Simulation summary

Formula  Symmetry  System  experiment  Theory  Remark  Result
YAuSi  P-6m2  -  -  AM05  -  enthalpy of formation -0.89 eV/atom
LiReO2F4  P-421m  -  -  r2SCAN and r2SCAN+rVV10  signs depend on the cell's orientation  electronic term of the EO tensor element r41 0.01 pm/V; electronic term of the EO tensor element r63 0.01 pm/V
Cs2Bi2US6  C2/m  -  -  r2SCAN+rVV10  -  enthalpy of formation -1.18 eV/atom
Sm6NpO12  R-3  -  -  HSE  4f levels left out  theoretical bandgap energy 3.73 eV
InRuI6  C2  -  -  r2SCAN+rVV10  -  EFG tensor eigenvalue Vzz for In 2.36 ×10²¹ V/m²; η of the EFG at In 0.44; magnitude of CQ(In) 44.1 MHz; highest NQR transition frequency for In 7.23 MHz; EFG tensor eigenvalue Vzz for Ru -16.2 ×10²¹ V/m²; η of the EFG at Ru 0.06
Nb3NiN  Cmcm  -  -  r²SCAN  -  ρ × λ (worst axis) 14.8 ×10⁻¹⁶ Ω m²; degree of spin polarization of the current -1 %
ZrFe4Ge6  I-42m  -  -  r²SCAN  -  average Bader volume of Zr 14.7 Å³; average Bader volume of Fe 11.9 Å³; average Bader volume of Ge 16.7 Å³
K2ReCl5F  I4mm  -  -  r2SCAN+rVV10  -  ab-plane effective electron mass 9.4 m0
TaNiP  Pnma  -  -  r2SCAN with spin–orbit coupling  The undoped crystal's own electrons and holes change the coefficient by 10 μV/K or more up to 10²¹ per cm³ at 300 K, up to 10²¹ at 600 K and up to 10²¹ at 900 K, and the second set's often at heavier doping and lower temperature too. Those values hang on the overlap, and on giving electrons and holes the same relaxation time. r2SCAN can close a real gap. HSE06 gives these bands no gap  intrinsic a-axis conductivity per unit relaxation time (σa/τ) at T = 300 K 63 ×10¹⁸ per Ω m s; intrinsic a-axis conductivity per unit relaxation time (σa/τ) at T = 600 K 80 ×10¹⁸ per Ω m s; intrinsic a-axis conductivity per unit relaxation time (σa/τ) at T = 900 K 100 ×10¹⁸ per Ω m s; relaxation-time-normalized electrical conductivity of the undoped crystal parallel to the b axis at 300 K 56 ×10¹⁸ per Ω m s; relaxation-time-normalized electrical conductivity of the undoped crystal parallel to the b axis at 600 K 70 ×10¹⁸ per Ω m s; relaxation-time-normalized electrical conductivity of the undoped crystal parallel to the b axis at 900 K 85 ×10¹⁸ per Ω m s
ordered Zr0.5Ti0.5Cl2Br2  P-1  (2,2) superlattice  -  rev-vdW-DF2  -  enthalpy of formation -1.72 eV/atom
CGe13Si2  P3m1  under biaxial strain of +1% in the (0001) plane  -  GGA-PBEsol  -  mean density of states in a window of roughly ±0.4 eV centred on EF 0.090 states/eV per atom; elastic strain energy 2.263 meV atom⁻¹; average in-plane stress (σxx + σyy)/2 (tensile > 0) 1.772 GPa
Ga2TeSe2  Cc  holes  -  r2SCAN with spin–orbit coupling  -  Seebeck coefficient S at T = 600 K and doping concentration 1e+18 cm⁻³ 586 μV K⁻¹; Seebeck coefficient S at T = 600 K and doping concentration 1e+19 cm⁻³ 390 μV K⁻¹; Seebeck coefficient S at T = 600 K and doping concentration 1e+20 cm⁻³ 207 μV K⁻¹; Seebeck coefficient S at T = 600 K and doping concentration 1e+21 cm⁻³ 82 μV K⁻¹
Sc7In  Fm-3m  -  -  r²SCAN  -  interband ε2 at 3 eV 9.4; interband ε2 at 5 eV 6.3
SrInBi  P3m1  -  -  WC  doubtful: the gap is so narrow that the bands may be inverted  mh* (harmonic average over directions) 0.198 m0
YSb3Se6  P21/m  -  -  r2SCAN+rVV10  -  energy separation ΔE to the next valence band 0.23 eV
Ba2MgB6O12  R-3  holes  -  r2SCAN with spin–orbit coupling  -  Seebeck coefficient S at T = 600 K and doping concentration 1e+18 cm⁻³ 775 μV K⁻¹; Seebeck coefficient S at T = 600 K and doping concentration 1e+19 cm⁻³ 577 μV K⁻¹; Seebeck coefficient S at T = 600 K and doping concentration 1e+20 cm⁻³ 378 μV K⁻¹; Seebeck coefficient S at T = 600 K and doping concentration 1e+21 cm⁻³ 177 μV K⁻¹
chalcopyrite CdSiAs2  I-42d  indium dopant on a cadmium site  -  HSE  further charges may be stable  E(+/0) - E_VBM 1.43 eV; E_CBM - E(+/0) 0.00 eV
Tm(OH)2Cl  P21/m  -  -  r2SCAN+rVV10 and r2SCAN  -  electron–LO-phonon coupling constant αe 3.38; electron polaron stabilization energy 170 meV; m*_pol (electron) 2.1 m0; hole polaron coupling constant (Froehlich alpha) 4.43; h⁺ polaron binding energy 227 meV; mean energy of the longitudinal polar phonons 48 meV
ThZr2(0001) surface  P6/mmm  -  -  r²SCAN  -  specific surface energy 1.62 J/m²
Cs2InSb  P21/m  +1% [010] uniaxial strain, lateral dimensions fixed  -  RS-DDH  -  theoretical minimum direct band gap 0.956 eV
BaSr2Pt7B2  R-3m  -  -  r²SCAN  -  Ba 5d contribution to N(EF) in states per eV per Ba atom 0.15; Sr 4d contribution to N(EF) in states per eV per Sr atom 0.21; Pt 5d contribution to N(EF) in states per eV per Pt atom 0.13; B 2p contribution to N(EF) in states per eV per B atom 0.22
Pd3Se4  Fd-3m  -  -  r2SCAN+DMFT at 600 K with a fixed double counting  -  spectral weight on magnetic ions normalised to the total at the poorer edge of the DMFT energy gap, assigned 0 if there is no gap or a broad band sets it 0.00 %
Ba2Pd6ZnIn  R-3  -  -  r²SCAN  -  interband ε2 at 3 eV 10; interband ε2 at 5 eV 4.3
K2Ac2Zr3O10  I4/mmm  -  -  r²SCAN  -  theoretical bandgap energy 3.92 eV
borcarite (Ca4Mg[B4O6(OH)6](CO3)2)  -  (100) slab, H-terminated, with 2 O beneath, from the bulk band edges  -  HSE  -  surface electron affinity 0.23 eV
BaGeMoO6  P312  -  -  r²SCAN  -  hull distance 130 meV atom⁻¹; atomisation energy per atom 5.49 eV/atom; ρ_calc 5.12 g/cm3
Cs4CrGeBr12  R-3m  uniaxially strained by -1.5% along [0001]  -  GGA-PBEsol  -  mean density of states in a window of roughly ±0.4 eV centred on EF 0.762 states/eV per atom; spin polarization near the Fermi level 30.29 %; largest atomic spin magnetic moment 2.160 μB; elastic strain energy 0.468 meV atom⁻¹; uniaxial stress (tension positive) -0.299 GPa
Zr(10-11) on top of rhombohedral GeTe(11-20)  -  -  -  r2SCAN+rVV10  -  shortest interatomic distance across the interface 2.73 angstrom; interface dipole -0.55 eV
MgCoGa2(111) surface  Pnma  without spin polarization  -  r²SCAN  -  electron work function 4.19 eV
Zn3V2O8  C2/c  -  Zn3V2O8 (Cmce): density = 5000 kg/m³; Zn3V2O8 (kagome staircase, orthorhombic, Cmce): bulk modulus = 120 GPa (XRD under pressure)  r²SCAN  -  shear modulus 32.2 GPa; Young's modulus 86.6 GPa; ν 0.34; ρ_calc 4.45 g/cm3; hydrostatic bulk modulus 83.9 GPa; A^U 1.5
Ga5P3Te3  Pmm2  -  -  r2SCAN+rVV10  -  real permittivity ε′ at 633 nm 15; imaginary part of the dielectric constant at a wavelength of 633 nm 2.1
TlW2MoO8  P-3m1  -  -  r2SCAN+U  -  energy separation to the next valence band of the same spin 0.13 eV